r²SCAN with HSE06 band edges run on wurtzite BeTe (P63mc), Mg on Be's site, in the growth that favours it most finished: defect formation energy ΔHD,q (q = 0, EF = EV) = 0.64 eV, defect formation energy ΔHD,q (q = -1, EF = EV) = 4.09 eV, defect formation energy ΔHD,q (q = -2, EF = EV) = 6.22 eV
r²SCAN with HSE06 band edges run on La2MgGeO6 (R-3), Sb on Ge's site, in the growth that favours it most finished: defect formation energy ΔHD,q (q = +1, EF = EV) = -2.89 eV
r²SCAN+rVV10 with HSE06 band edges run on alpha-zirconium diiodide, I-site vacancy, 2e site at (0.1, 0.25, 0.11), most favorable growth conditions for the defect finished: defect formation energy ΔHD,q (q = 0, EF = EV) = 1.56 eV
r²SCAN with HSE06 band edges run on Ag2GaAlO4 (P-3m1), Ga on Al's site, in equilibrium with the phases into which the crystal would decompose finished: defect formation energy ΔHD,q (q = 0, EF = EV) = 0.05 eV
r²SCAN+rVV10 with HSE06 band edges run on TaTe4I (P-1), O on I's site, in equilibrium with the phases into which the crystal would decompose (remark: further charges may be stable) finished: defect formation energy ΔHD,q (q = +1, EF = EV) = 4.05 eV, defect formation energy ΔHD,q (q = -1, EF = EV) = 4.24 eV
r²SCAN with HSE06 band edges run on Rb2WO4 (rubidium tungstate) (C2/m), F atom occupying an O lattice site, 4i, frac. coords. 0.41 0 0.65, growth conditions minimizing the defect's E_form finished: defect formation energy ΔHD,q (q = +1, EF = EV) = -2.23 eV, defect formation energy ΔHD,q (q = 0, EF = EV) = 1.69 eV, defect formation energy ΔHD,q (q = -1, EF = EV) = 6.98 eV
r²SCAN+rVV10 with HSE06 band edges run on BaCaMgAsP (Cmc21), P-site vacancy, optimal growth conditions for forming the defect (remark: further charges may be stable) finished: defect formation energy ΔHD,q (q = +3, EF = EV) = 0.63 eV, defect formation energy ΔHD,q (q = +2, EF = EV) = -0.19 eV, defect formation energy ΔHD,q (q = +1, EF = EV) = 0.03 eV, defect formation energy ΔHD,q (q = 0, EF = EV) = 1.32 eV
r²SCAN+rVV10 with HSE06 band edges run on C13H11ClCuN3 (Cmc21), H-site vacancy, Wyckoff site 8b, x = 0.1, y = 0.19, z = 0.55, at equilibrium with the host's decomposition phases (remark: further charges may be stable) finished: defect formation energy ΔHD,q (q = -1, EF = EV) = 3.24 eV